DFT results

Compound, Space group, Theory, Result
CaMg2Bi2, Fmmm, HSE06, unit cell volume 592.7 Å³; number of atoms in the cell 20
Ag2 Al3, P3̄m1, HSE06, unit cell volume 89.27 Å³; number of atoms in the cell 5
As1 P5 Ta6, P6̄2m, PBEsol, unit cell volume (12 atoms) 188.0 Å³; volume per atom 15.66 Å³
Heusler TiRu2Al, Fm-3m, r2SCAN, unit cell volume (Z = 4) 221.8 Å³
Si1 Zr2, Pnma, r2SCAN, unit cell volume 238.3 Å³; number of atoms in the cell 12; volume per atom 19.86 Å³
Fe1 Ge1 V6, Pm3̄, MACE-MPA-0 (machine-learned potential), unit cell volume 101.8 Å³; number of atoms in the cell 8
Tl2CdGeTe4, I-42m, r2SCAN+rVV10, unit cell volume 506.2 Å³; number of atoms in the cell 16
Ca1 Ge1 O5 Zr1, P1̄, HSE06, unit cell volume (16 atoms) 213.6 Å³; volume per atom 13.35 Å³
LiMo3Se3, P63/m, r2SCAN+rVV10, unit cell volume (Z = 2) 303.1 Å³
CmF3, P63/mmc, r2SCAN, unit cell volume (8 atoms) 103.0 Å³
Re1 Te2, Pnma, r2SCAN+D3(BJ), unit cell volume (Z = 4) 302.9 Å³; volume per atom 25.24 Å³
rhombohedral KIO₃, -, HSE06, unit cell volume (hexagonal axes) 275.7 Å³; number of formula units Z 3; volume per atom 18.38 Å³
Cr1 Na4 Sc3 Te8, R3̄m, r2SCAN+rVV10, unit cell volume (hexagonal axes) 1336 Å³; number of formula units Z 3; volume per atom 27.84 Å³
Al1 Cu2 Ti1, P4/mmm, r2SCAN, unit cell volume (4 atoms) 54.64 Å³
Ni2 S4 Zr1, Cm, r2SCAN, unit cell volume 244.7 Å³; number of atoms in the cell 14
Al3TaO7, C2221, MACE-MPA-0 (machine-learned potential), unit cell volume 457.4 Å³; number of atoms in the cell 44